At the r²SCAN level, IrCoCr₂ (space group P4/mmm) shows a Cr-site V_zz of 1.72 ×10²¹ V/m², an electric field gradient asymmetry η at the chromium nucleus of 0.87, a magnitude of the Cr quadrupole coupling constant of 6.24 MHz, a highest ν_NQR(Cr) of 3.50 MHz and a Co-site V_zz of 4.37 ×10²¹ V/m².

According to r2SCAN+rVV10, Al3H7S (space group P3m1) has an Al-site V_zz of 1.41 ×10²¹ V/m², an electric field gradient asymmetry η at the aluminum nucleus of 0.56, a magnitude of the Al quadrupole coupling constant of 4.99 MHz, a highest ν_NQR(Al) of 1.42 MHz, a S-site V_zz of 2.21 ×10²¹ V/m² and an electric field gradient asymmetry η at the sulfur nucleus of 0.00.

At the r²SCAN level, GdEuLiS₃ (space group C2/m) shows a Li-site V_zz of -0.12 ×10²¹ V/m², an electric field gradient asymmetry η at the lithium nucleus of 0.40, a magnitude of the Li quadrupole coupling constant of 0.116 MHz, a highest ν_NQR(Li) of 0.060 MHz, a Eu-site V_zz of 5.52 ×10²¹ V/m² and an electric field gradient asymmetry η at the europium nucleus of 0.43.

At the r2SCAN+rVV10 level, CsCdAsS3 (space group P21/c) shows a Cs-site V_zz of 3.32 ×10²¹ V/m², an electric field gradient asymmetry η at the cesium nucleus of 0.81, a magnitude of the Cs quadrupole coupling constant of 0.275 MHz, a highest ν_NQR(Cs) of 0.055 MHz, a Cd-site V_zz of -6.06 ×10²¹ V/m² and an electric field gradient asymmetry η at the cadmium nucleus of 0.86.

At the r²SCAN level, RhRb₄O₄ (space group I4/m) shows a Rb-site V_zz of 6.86 ×10²¹ V/m², an electric field gradient asymmetry η at the rubidium nucleus of 0.04, a magnitude of the Rb quadrupole coupling constant of 22.1 MHz, a highest ν_NQR(Rb) of 11.1 MHz, a Rh-site V_zz of 11.7 ×10²¹ V/m² and an electric field gradient asymmetry η at the rhodium nucleus of 0.00.

According to r2SCAN+rVV10, C₁₀H₁₈CaCl₂N₂O₄ (space group P2₁/c) has a Ca-site V_zz of 1.96 ×10²¹ V/m², an electric field gradient asymmetry η at the calcium nucleus of 0.14, a magnitude of the Ca quadrupole coupling constant of 1.93 MHz, a highest ν_NQR(Ca) of 0.414 MHz, a N-site V_zz of 2.15 ×10²¹ V/m² and an electric field gradient asymmetry η at the nitrogen nucleus of 0.90.

According to r2SCAN+rVV10, C₁₀H₁₄Cd₂Cl₄CuN₄O₈ (space group P1̄) has a Cu-site V_zz of -15.5 ×10²¹ V/m², an electric field gradient asymmetry η at the copper nucleus of 0.17, a magnitude of the Cu quadrupole coupling constant of 82.6 MHz, a highest ν_NQR(Cu) of 41.5 MHz, a Cd-site V_zz of 3.48 ×10²¹ V/m² and an electric field gradient asymmetry η at the cadmium nucleus of 0.15.

According to r2SCAN+rVV10, Nb₂CS₂ (space group R3̄m) has a S-site V_zz of -2.54 ×10²¹ V/m², an electric field gradient asymmetry η at the sulfur nucleus of 0.00, a magnitude of the S quadrupole coupling constant of 4.26 MHz and a highest ν_NQR(S) of 2.13 MHz.

According to r²SCAN, AgRb₂BrF₃ (space group Amm2) has a Rb-site V_zz of 3.26 ×10²¹ V/m², an electric field gradient asymmetry η at the rubidium nucleus of 0.28, a magnitude of the Rb quadrupole coupling constant of 10.5 MHz, a highest ν_NQR(Rb) of 5.33 MHz, an Ag-site V_zz of 5.91 ×10²¹ V/m² and an electric field gradient asymmetry η at the silver nucleus of 0.23.

At the r2SCAN+rVV10 level, Bi₂RhSr (space group P4/nmm) shows a Sr-site V_zz of -2.81 ×10²¹ V/m², an electric field gradient asymmetry η at the strontium nucleus of 0.00, a magnitude of the Sr quadrupole coupling constant of 20.7 MHz, a highest ν_NQR(Sr) of 3.46 MHz, a Rh-site V_zz of -0.83 ×10²¹ V/m² and an electric field gradient asymmetry η at the rhodium nucleus of 0.00.

At the r²SCAN level, Sr4Cu2Al3 (space group C2/m) shows a Cu-site V_zz of 3.44 ×10²¹ V/m², an electric field gradient asymmetry η at the copper nucleus of 0.98, a magnitude of the Cu quadrupole coupling constant of 18.3 MHz and a highest ν_NQR(Cu) of 10.5 MHz.

According to r2SCAN+rVV10, Cs₂SeCl₄ (space group I4/mmm) has a Cs-site V_zz of -4.27 ×10²¹ V/m², an electric field gradient asymmetry η at the cesium nucleus of 0.00, a magnitude of the Cs quadrupole coupling constant of 0.354 MHz, a highest ν_NQR(Cs) of 0.076 MHz, a Se-site V_zz of -108 ×10²¹ V/m² and an electric field gradient asymmetry η at the selenium nucleus of 0.00.

At the r²SCAN level, vanadium dioxyfluoride (space group Cc) shows a V-site V_zz of -3.77 ×10²¹ V/m², an electric field gradient asymmetry η at the vanadium nucleus of 0.69, a magnitude of the V quadrupole coupling constant of 4.74 MHz, a highest ν_NQR(V) of 0.963 MHz, a F-site V_zz of 11.7 ×10²¹ V/m² and an electric field gradient asymmetry η at the fluorine nucleus of 0.15.

According to r²SCAN, rubidium metatitanate (space group Cmcm) has a Rb-site V_zz of -4.58 ×10²¹ V/m², an electric field gradient asymmetry η at the rubidium nucleus of 0.15, a magnitude of the Rb quadrupole coupling constant of 14.8 MHz, a highest ν_NQR(Rb) of 7.42 MHz, a Ti-site V_zz of 1.84 ×10²¹ V/m² and an electric field gradient asymmetry η at the titanium nucleus of 0.77.

According to r²SCAN, calcium hexaaluminate (space group P6₃mc) has a Ca-site V_zz of -0.83 ×10²¹ V/m², an electric field gradient asymmetry η at the calcium nucleus of 0.00, a magnitude of the Ca quadrupole coupling constant of 0.822 MHz and a highest ν_NQR(Ca) of 0.176 MHz.

At the r²SCAN level, double perovskite WMgGdNaO₆ shows a Na-site V_zz of -0.70 ×10²¹ V/m², an electric field gradient asymmetry η at the sodium nucleus of 0.73, a magnitude of the Na quadrupole coupling constant of 1.75 MHz, a highest ν_NQR(Na) of 0.949 MHz, a Gd-site V_zz of -11.5 ×10²¹ V/m² and an electric field gradient asymmetry η at the gadolinium nucleus of 0.09.

At the r2SCAN+rVV10 level, RbPbVS4 (space group P21/m) shows a V-site V_zz of -1.70 ×10²¹ V/m², an electric field gradient asymmetry η at the vanadium nucleus of 0.28, a magnitude of the V quadrupole coupling constant of 2.14 MHz and a highest ν_NQR(V) of 0.456 MHz.

According to r2SCAN+rVV10, Tl2OsBr6 (space group I4/mmm) has a Tl-site V_zz of -2.94 ×10²¹ V/m² and an electric field gradient asymmetry η at the thallium nucleus of 0.00.

According to r²SCAN, Pt₃Sr₃Ge (space group C2/m) has a Ge-site V_zz of 4.58 ×10²¹ V/m², an electric field gradient asymmetry η at the germanium nucleus of 0.08, a magnitude of the Ge quadrupole coupling constant of 21.7 MHz and a highest ν_NQR(Ge) of 3.62 MHz.

According to r²SCAN, Cu5Si2S7 (space group C2) has a Si-site V_zz of 2.63 ×10²¹ V/m² and an electric field gradient asymmetry η at the silicon nucleus of 0.11.

At the r2SCAN+U level, SrCrF6 (space group R-3) shows a Cr-site V_zz of 10.7 ×10²¹ V/m² and an electric field gradient asymmetry η at the chromium nucleus of 0.01.

At the r2SCAN+rVV10 level, C₁₅H₁₁BrN₂O (space group P1̄) shows an O-site V_zz of -13.5 ×10²¹ V/m², an electric field gradient asymmetry η at the oxygen nucleus of 0.51, a magnitude of the O quadrupole coupling constant of 8.37 MHz, a highest ν_NQR(O) of 2.40 MHz, a Br-site V_zz of 76.2 ×10²¹ V/m² and an electric field gradient asymmetry η at the bromine nucleus of 0.15.

At the r2SCAN+U level, MoBaF₇ (space group P2₁/m) shows a Ba-site V_zz of -3.42 ×10²¹ V/m², an electric field gradient asymmetry η at the barium nucleus of 0.98, a magnitude of the Ba quadrupole coupling constant of 19.5 MHz, a highest ν_NQR(Ba) of 11.2 MHz, a Mo-site V_zz of 20.8 ×10²¹ V/m² and an electric field gradient asymmetry η at the molybdenum nucleus of 0.08.

According to r²SCAN, GaAgSr₂N (space group P2₁/m) has an Ag-site V_zz of 11.0 ×10²¹ V/m², an electric field gradient asymmetry η at the silver nucleus of 0.30, a Ga-site V_zz of -18.2 ×10²¹ V/m², an electric field gradient asymmetry η at the gallium nucleus of 0.30, a magnitude of the Ga quadrupole coupling constant of 75.2 MHz and a highest ν_NQR(Ga) of 38.2 MHz.

According to r²SCAN, SrCu4Sn2 (space group I4/mcm) has a Sr-site V_zz of 8.19 ×10²¹ V/m², an electric field gradient asymmetry η at the strontium nucleus of 0.00, a magnitude of the Sr quadrupole coupling constant of 60.4 MHz, a highest ν_NQR(Sr) of 10.1 MHz, a Cu-site V_zz of -2.30 ×10²¹ V/m² and an electric field gradient asymmetry η at the copper nucleus of 0.56.

At the r²SCAN level, Zn₂NaCs₃H₈ (space group P3̄m1) shows a Na-site V_zz of 0.107 ×10²¹ V/m², an electric field gradient asymmetry η at the sodium nucleus of 0.00, a magnitude of the Na quadrupole coupling constant of 0.270 MHz, a highest ν_NQR(Na) of 0.135 MHz, a Zn-site V_zz of -2.85 ×10²¹ V/m² and an electric field gradient asymmetry η at the zinc nucleus of 0.00.

At the r2SCAN+rVV10 level, In2NCl2 (space group C2/m) shows a N-site V_zz of -11.0 ×10²¹ V/m², an electric field gradient asymmetry η at the nitrogen nucleus of 0.02, a magnitude of the N quadrupole coupling constant of 5.46 MHz and a highest ν_NQR(N) of 4.12 MHz.

According to r²SCAN, Nb3Ir2In3 (space group P-62m) has a Nb-site V_zz of 15.1 ×10²¹ V/m², an electric field gradient asymmetry η at the niobium nucleus of 0.28, a magnitude of the Nb quadrupole coupling constant of 116 MHz, a highest ν_NQR(Nb) of 19.3 MHz, an In-site V_zz of -11.4 ×10²¹ V/m² and an electric field gradient asymmetry η at the indium nucleus of 0.55.

According to r²SCAN, RuY₃Sr (space group P6₃/mmc) has a Sr-site V_zz of -1.75 ×10²¹ V/m², an electric field gradient asymmetry η at the strontium nucleus of 0.00, a magnitude of the Sr quadrupole coupling constant of 12.9 MHz, a highest ν_NQR(Sr) of 2.15 MHz, an Y-site V_zz of -5.89 ×10²¹ V/m² and an electric field gradient asymmetry η at the yttrium nucleus of 0.67.

According to r²SCAN, NbTi₂Ge (space group P4/mmm) has a Ti-site V_zz of -0.70 ×10²¹ V/m², an electric field gradient asymmetry η at the titanium nucleus of 0.00, a magnitude of the Ti quadrupole coupling constant of 4.21 MHz, a highest ν_NQR(Ti) of 0.902 MHz, a Nb-site V_zz of 6.04 ×10²¹ V/m² and an electric field gradient asymmetry η at the niobium nucleus of 0.00.

According to r²SCAN, Sr8MgPd2 (space group C2/m) has a Mg-site V_zz of -0.93 ×10²¹ V/m², an electric field gradient asymmetry η at the magnesium nucleus of 0.10, a magnitude of the Mg quadrupole coupling constant of 4.46 MHz, a highest ν_NQR(Mg) of 1.34 MHz, a Pd-site V_zz of -2.44 ×10²¹ V/m² and an electric field gradient asymmetry η at the palladium nucleus of 0.24.

According to r2SCAN+rVV10, RaSr2P2 (space group P-3m1) has a P-site V_zz of 0.82 ×10²¹ V/m² and an electric field gradient asymmetry η at the phosphorus nucleus of 0.00.